Calculated properties

## ordered Ga0.5Al0.5As0.25Sb0.75 (Fmm2, #42), Aem2 site ordering
LDA results
remark: doubtful: it includes the strain energy of another functional's geometry
relative energy vs. Pmm2 ordering: -2.997 meV/atom